DFT results

- Cu2 Gd2 La2 O12 Ti1 Zr1 (P21, monoclinic): r2SCAN+U mean atomic volume 12 A^3/atom